- Sr3Au4Sn4 (Immm), (010) surface, ending in Sr3Au4Sn4 over Sr3Au4Sn4: r2SCAN displacement of surface gold atoms away from the middle of the slab -0.26 Å
- antiperovskite CuCo3N: r2SCAN elastic stiffness constant C11 415 GPa, elastic stiffness constant C12 115 GPa, elastic stiffness constant C44 76.4 GPa